Simulation summary

Mn2EuSb2 in P3m1, No. 156 was studied in HSE06, where its ΔHf equals -0.74 eV atom⁻¹. cubic BN (100) on cubic Si (100) was studied in r2SCAN+rVV10 with HSE06 band edges, where its valence band discontinuity ΔEv (positive if higher in the film) equals -3.19 eV and its conduction band discontinuity ΔEc (positive if higher in the film) equals 1.49 eV.